{"formula": "Mg4Zn3", "sg": "P63/m", "xc": "r²SCAN+D3(BJ)-ATM", "unit cell volume (14 atoms) [Å³]": 248.5}
{"formula": "CuNbMo14", "sg": "Cmmm", "xc": "MACE-MPA-0 (machine-learned potential)", "unit cell volume (32 atoms) [Å³]": 502.8}